Task: estimate the DFT (r2SCAN) result for Na2Zn2O3 in P4_32_12, No. 96.
Answer: energy offset between the first and second valence bands 0.00 eV

Q: What does DD-RSH-CAM give for Si_Ga in BaGaAlTe4 in P4/nbm, No. 125?
A: The (+1/0) donor level above the valence band is 1.90 eV and the (+1/0) donor level below the conduction band is 0.10 eV.

Task: estimate the r2SCAN shifted to the HSE06 gap result for K3YPu2O9 in P-3m1.
Answer: n_∞ 2.14, ion-clamped dielectric constant 4.56, refractive index at 589 nm 2.27, static electronic birefringence 0.020, birefringence at a wavelength of 589 nm 0.030 and photon energy at which the direct absorption coefficient reaches 1 μm⁻¹ 2.83 eV

Task: estimate the DFT (r2SCAN) result for Mg14HfZn in Amm2, No. 38.
Answer: electron occupation of the 5d subshell per hafnium atom 4.1, mean energy of the filled hafnium 5d states measured from the Fermi level -1.26 eV, electron occupation of the 3d subshell per zinc atom 10 and mean energy of the filled zinc 3d states measured from the Fermi level -7.21 eV

Q: What does r2SCAN+U give for silver ferrite (AgFeO2) in C2/c, No. 15?
A: The ΔE_hull is 54 meV per atom and the ρ is 6.60 g cm⁻³.
As measured, AgFeO2 (delafossite, R-3m) has a density of 6.39 g/cm³ (single crystal, Berman balance in toluene).

Q: What does r2SCAN+rVV10 shifted to the HSE06 gap give for C16H13N3O3 in R3?
A: The n_∞ is 1.79, the ion-clamped dielectric constant is 3.19, the refractive index at 589 nm is 1.85, the static electronic birefringence is 0.012, the birefringence at a wavelength of 589 nm is 0.018 and the constringence is 17.

Task: estimate the DFT (r2SCAN) result for melt-quenched amorphous Sr14.2B12.8Al10.5Si8.2O31.5N22.8 (remark: a learned potential made the glass).
Answer: ε(0) 9.826

Q: What does hybrid DFT (HSE06) give for the (Ta_Hf–Al_Hf) defect complex in HZO (HfZrO4) in Pc, No. 7 (an ordered alloy)?
A: The spin magnetic moment in the +1 charge state is 1 μ_B, the spin magnetic moment in the 0 charge state is 0 μ_B and the spin magnetic moment in the -1 charge state is 1 μ_B.

Q: What does DFT-PBEsol give for Ba2OsBiO6 in R-3, No. 148 (-0.75% uniaxial strain along [1-100]) (remark: not the ground state)?
A: The maximum site-projected spin moment is 1.503 μ_B.

Task: estimate the DFT (r2SCAN) result for Zr2Co5AlB2 in P4/mbm.
Answer: average Bader volume per Zr atom 12.1 Å3, average Bader volume per Co atom 13.3 Å3, average Bader volume per Al atom 7.4 Å3 and average Bader volume per B atom 8.3 Å3

Q: What does DFT (r2SCAN) give for BaY2MnS5 in I4/mcm, No. 140 (at 300 K)?
A: The phonon frequency at which cumulative κ_lat reaches 50% of the total is 44 cm-1 and the phonon frequency at which cumulative κ_lat reaches 90% of the total is 154 cm-1.

Q: What does r2SCAN+rVV10 give for C12H12Cl4N2O2Pu in P-1, No. 2?
A: The Pugh's ratio B/G is 2.36, the v_l is 3.40 km/s, the transverse acoustic velocity is 1.77 km/s, the Debye-averaged speed of sound is 1.98 km/s, the Debye temperature θ_D is 256 K and the minimum lattice thermal conductivity is 0.73 W/(m K).

Task: estimate the DFT (r2SCAN) result for SrCa2SnTe4 in Cm, No. 8.
Answer: ρ 4.84 g cm⁻³, formation energy ΔE_cp relative to the most competing phases 20 meV per atom and cohesive energy E_c 3.81 eV/atom

Q: What does DFT (r2SCAN) give for La6Y5Sc in Immm?
A: The average Bader volume per La atom is 35.7 Å3, the average Bader volume per Y atom is 33.5 Å3 and the average Bader volume per Sc atom is 32.3 Å3.

Task: estimate the DFT (r2SCAN) result for 1212-type TlSr2YCu2O7.
Answer: calculated electronic band gap 0.46 eV

Q: What does r2SCAN+rVV10 with HSE06 band edges give for P-4m2 Ga2AsP(112) [zincblende (110)] on I-42d CuGaSe2(110), fit 2?
A: The hole barrier from Ga2AsP into CuGaSe2 is 0.145 eV and the electron barrier from CuGaSe2 into Ga2AsP is 0.541 eV.